Computed values

DFT (r2SCAN) gives Y2SnSi (Amm2) an energy above the ground-state hull of 60 meV per atom, an atomisation energy per atom of 4.86 eV per atom, a DOS(E_F) of 0.46 per eV per atom, a band value of the electronic specific heat coefficient of 4.32 mJ/(mol K²), a density ρ of 5.46 g cm⁻³ and a formation energy with SOC of -0.818 eV per atom.

DFT (r2SCAN) gives Ti3Ni7 (C2/m, monoclinic) an energy above the ground-state hull of 47 meV per atom, an atomisation energy per atom of 5.07 eV per atom, a DOS(E_F) of 0.55 per eV per atom, a band value of the electronic specific heat coefficient of 13.0 mJ/(mol K²) and a density ρ of 7.81 g cm⁻³.

DFT (r2SCAN) gives Pd5CuZn4 (P4/mmm, tetragonal) an energy above the ground-state hull of 12 meV per atom, an atomisation energy per atom of 3.54 eV per atom, a DOS(E_F) of 0.27 per eV per atom, a band value of the electronic specific heat coefficient of 6.4 mJ/(mol K²) and a density ρ of 10.35 g cm⁻³.

DFT (r2SCAN) predicts that ScHfPt4Ge2 (Amm2, orthorhombic) has an energy above the ground-state hull of 49 meV per atom, an atomisation energy per atom of 6.09 eV per atom, a DOS(E_F) of 0.28 per eV per atom, a band value of the electronic specific heat coefficient of 5.20 mJ/(mol K²), a density ρ of 14.32 g cm⁻³ and a formation energy with SOC of -0.953 eV per atom.

DFT (r2SCAN) predicts that Mg2FeIr5Si2 (P4/mbm) has an energy above the ground-state hull of 64 meV per atom, an atomisation energy per atom of 5.81 eV per atom, a DOS(E_F) of 0.25 per eV per atom, a band value of the electronic specific heat coefficient of 5.8 mJ/(mol K²), a density ρ of 12.71 g cm⁻³ and a formation energy with SOC of -0.479 eV per atom.

DFT (r2SCAN) gives Ba3DyPu2O9 (P-3m1) an energy above the ground-state hull of 23 meV per atom, a DOS(E_F) of 0.74 per eV per atom, a band value of the electronic specific heat coefficient of 26.4 mJ/(mol K²), a density ρ of 8.04 g cm⁻³ and a net magnetic moment excluding 4f moments of 0.00 μB per formula unit.

DFT (r2SCAN) gives Zr2InN (Cmcm, orthorhombic) an energy above the ground-state hull of 79 meV per atom, an atomisation energy per atom of 5.79 eV per atom, a DOS(E_F) of 0.56 per eV per atom, a band value of the electronic specific heat coefficient of 5.24 mJ/(mol K²) and a density ρ of 7.50 g cm⁻³. As measured, Zr2InN (hexagonal, P63/mmc) has a density of 7.53 g/cm³ (X-ray density).

DFT (r2SCAN) gives Tm3Ru4Ge13 (Pm-3n, cubic) an energy above the ground-state hull of 60 meV per atom, a DOS(E_F) of 0.31 per eV per atom, a band value of the electronic specific heat coefficient of 14.6 mJ/(mol K²) and a density ρ of 8.61 g cm⁻³.

r2SCAN+rVV10 gives Y8SbAs3Te4 (R-3m) an energy above the ground-state hull of 19 meV per atom, an atomisation energy per atom of 5.25 eV per atom, a DOS(E_F) of 0.38 per eV per atom, a band value of the electronic specific heat coefficient of 14.2 mJ/(mol K²), a density ρ of 5.95 g cm⁻³ and a formation energy with SOC of -1.699 eV per atom.

DFT (r2SCAN) gives ScTi9N9 (P-1) an energy above the ground-state hull of 18 meV per atom, an atomisation energy per atom of 6.60 eV per atom, a DOS(E_F) of 0.40 per eV per atom, a band value of the electronic specific heat coefficient of 17.7 mJ/(mol K²) and a density ρ of 5.19 g cm⁻³.

DFT (r2SCAN) predicts that HfAuAl2 (P4/mmm, tetragonal) has an energy above the ground-state hull of 48 meV per atom, an atomisation energy per atom of 4.77 eV per atom, a DOS(E_F) of 0.35 per eV per atom, a band value of the electronic specific heat coefficient of 3.32 mJ/(mol K²), a density ρ of 10.46 g cm⁻³ and a formation energy with SOC of -0.546 eV per atom.

DFT (r2SCAN) gives Ti3Pd4Sn2 (P-3m1, trigonal) an energy above the ground-state hull of 51 meV per atom, an atomisation energy per atom of 4.70 eV per atom, a DOS(E_F) of 0.44 per eV per atom, a band value of the electronic specific heat coefficient of 9.36 mJ/(mol K²), a density ρ of 8.96 g cm⁻³ and a formation energy with SOC of -0.585 eV per atom.

DFT (r2SCAN) predicts that Ti2TaBi (P4/mmm) has an energy above the ground-state hull of 73 meV per atom, an atomisation energy per atom of 5.02 eV per atom, a DOS(E_F) of 0.75 per eV per atom, a band value of the electronic specific heat coefficient of 7.04 mJ/(mol K²), a density ρ of 10.72 g cm⁻³ and a formation energy with SOC of -0.088 eV per atom.

DFT (r2SCAN) predicts that Hf6FeGa2 (P-62m, hexagonal) has an energy above the ground-state hull of 33 meV per atom, an atomisation energy per atom of 5.71 eV per atom, a DOS(E_F) of 1.00 per eV per atom, a band value of the electronic specific heat coefficient of 21.33 mJ/(mol K²), a density ρ of 12.19 g cm⁻³ and a formation energy with SOC of -0.326 eV per atom.

DFT (r2SCAN) predicts that SrZnAl (Pnma, orthorhombic) has an energy above the ground-state hull of 20 meV per atom, an atomisation energy per atom of 2.55 eV per atom, a DOS(E_F) of 0.59 per eV per atom, a band value of the electronic specific heat coefficient of 4.20 mJ/(mol K²) and a density ρ of 4.11 g cm⁻³.

r2SCAN+rVV10 predicts that NaAg5Br8 (I-4, tetragonal) has an energy above the ground-state hull of 30 meV per atom, an atomisation energy per atom of 2.62 eV per atom, a DOS(E_F) of 0.70 per eV per atom, a band value of the electronic specific heat coefficient of 23.2 mJ/(mol K²) and a density ρ of 5.72 g cm⁻³.